Formula, Space group, System, Theory, Remark, Acceptor ionization energy (0/-) [eV], E_CBM - E(0/-) [eV]
AgMgAsO4, I-4, N on O's site, DD-RSH-CAM, further charges may be stable, 4.07, 2.09